Calculated properties

Within BLYP, FePd3Ni2 (P2/m) is found to have a density of states within about 0.4 eV of the Fermi level of 1.089 states/eV per atom, a spin polarisation near the Fermi level of -56.30 % and a largest spin moment on one atom of 3.075 μB.